Simulation summary

Formula  Symmetry  Method  Perceptual lightness L*  CIE a*  CIELAB b*  CIELAB chroma C*
ZrCuSi  I4/mmm, No. 139  DFT-r2SCAN  75  -1  1  2
Ca5YbO6  C2/m, No. 12  DFT-r2SCAN  37  -1  0.00  1
Nd2Tl  P6_3/mmc, No. 194  DFT-r2SCAN  76  -3  5  6
ScPSe  Pnma, No. 62  DFT-r2SCAN  72  -1  -2  2
Hf4CN2  C2/m  DFT-r2SCAN  73  0.00  8  8
Na2TeCl5  Cmcm, No. 63  r²SCAN+rVV10  68  -5  15  16
Hf2FeNi  P4/mmm, No. 123  DFT-r2SCAN  74  -3  4  5
ScRh2PtB  P4/mmm  DFT-r2SCAN  80  -3  0.00  3
Ni2CuIn  Pmmn  DFT-r2SCAN  79  0.00  5  5
WMo  P4/nmm, No. 129  DFT-r2SCAN  80  1  2  2
Pd15PtBi4  P4/mmm  DFT-r2SCAN  85  -1  2  2
Ba3Pt4In2  C2/m, No. 12  DFT-r2SCAN  72  1  -1  2
CsK2CeBr8  P2/m, No. 10  r²SCAN+rVV10  43  8  17  19
Y2Pt3AgGe4  P-4m2, No. 115  DFT-r2SCAN  72  8  2  8
Ba3Pt7In2  R-3m, No. 166  DFT-r2SCAN  80  -1  6  6
PdCu6  R-3m  DFT-r2SCAN  85  0.00  5  5